CeRhSb in #62 was studied in r2SCAN, where its average QTAIM atomic volume of Ce equals 20.8 Å3, its average QTAIM atomic volume of Rh equals 22.2 Å3 and its average QTAIM atomic volume of Sb equals 24.7 Å3.
Within r2SCAN, La$_{2}$Pd$_{3}$PtGa$_{2}$ in #156 is found to have a wavelength at the reflectance minimum of 520 nm and a R$_{min}$ at the reflectivity dip of 37 %.